When NaPd(SO4)2 in C2/m is calculated with DFT-r2SCAN, the Weiss constant θ is -35 K.

We ran AM05 on neutral Va_Cs in cesium zirconate (Cs2ZrO3) in Cmcm (36-atom simulation cell) and found that its cell spin magnetic moment is 0.998 μB and its max. atomic spin moment m_s is 0.067 μB.

When neutral Va_Pd (next to 4 Mg, 6 Pd and 4 Sc) in Mg2ScPd3 in P4/mmm (24-atom simulation cell) is calculated with DFT-HSE06, the DOS near E_F (about ±0.4 eV) is 0.396 states/eV per atom.

When amorphous tin gallium aluminum oxide (Ga/(Sn+Ga+Al) = 0.36, Al/(Sn+Ga+Al) = 0.24) is calculated with r²SCAN+rVV10 (remark: a learned potential made the glass), the high-frequency relative permittivity (ε_∞) is 3.71 and the static dielectric constant is 13.4.

We ran DFT-r2SCAN on Sc8Zr2In in C2/m and found that its Weiss constant θ is 62 K.

When PdSn in Pnma (T = 300 K) is calculated with DFT-r2SCAN, the frequency at which the normalised accumulated lattice thermal conductivity reaches 50% is 48 cm⁻¹ and the frequency at which the normalised accumulated lattice thermal conductivity reaches 90% is 116 cm⁻¹.

We ran DFT-r2SCAN on TlBa2RuO6 in C2/m and found that its magnetic moment per atom is 0.00 μ_B/atom.

We ran r²SCAN+U on Li2Fe(CO3)(PO4) in P-1 and found that its E_above_hull is 15 meV per atom and its mass density is 2.88 g/cm^3.